{"formula": "Np2AuSb4", "sg": "P-4m2, #115", "xc": "r2SCAN+rVV10", "magnitude of m_s(Np) with SOC [μ_B]": 3.57}
{"formula": "Hg-1223 (Ba2Ca2Cu3HgO8)", "xc": "r2SCAN+U", "magnitude of m_s(Cu) with SOC [μ_B]": 0.55}
{"formula": "shandite-type Rh3Sn2S2", "xc": "r²SCAN", "magnitude of m_s(Rh) with SOC [μ_B]": 0.17, "net spin moment with SOC [μB per formula unit]": 0.58}
{"formula": "6H-perovskite Ba3LaIr2O9", "xc": "r²SCAN", "magnitude of m_s(Ir) with SOC [μ_B]": 0.16, "net spin moment with SOC [μB per formula unit]": 0.86}
{"formula": "Rb4PaU3Te8", "sg": "R-3m", "xc": "r2SCAN+rVV10", "magnitude of m_s(Pa) with SOC [μ_B]": 1.31, "magnitude of m_s(U) with SOC [μ_B]": 2.65, "net spin moment with SOC [μB per formula unit]": 10.59}
{"formula": "RaMnS2", "sg": "Cmcm, #63", "xc": "r2SCAN+rVV10", "magnitude of m_s(Mn) with SOC [μ_B]": 3.99}
{"formula": "Cu3Mn3Te2O16", "sg": "Cm, #8", "xc": "r2SCAN+U", "magnitude of m_s(Mn) with SOC [μ_B]": 2.63, "net spin moment with SOC [μB per formula unit]": 2.00}
{"formula": "TlBa2PuO6", "sg": "C2/m, #12", "xc": "r2SCAN+U", "magnitude of m_s(Pu) with SOC [μ_B]": 1.20}
{"formula": "CuCrTaO6", "sg": "P4_2nm, #102", "xc": "r2SCAN+U", "magnitude of m_s(Cu) with SOC [μ_B]": 0.99, "magnitude of m_s(Cr) with SOC [μ_B]": 1.65, "magnitude of m_s(O) with SOC [μ_B]": 0.17}
{"formula": "TlTcCl4", "sg": "P-1", "xc": "r2SCAN+rVV10", "magnitude of m_s(Tc) with SOC [μ_B]": 0.86}
{"formula": "HfCoZnAl", "sg": "F-43m, #216", "xc": "r²SCAN", "magnitude of m_s(Co) with SOC [μ_B]": 1.10}
{"formula": "Fr2RbCoF6", "sg": "Immm", "xc": "r2SCAN+U", "magnitude of m_s(Co) with SOC [μ_B]": 3.16}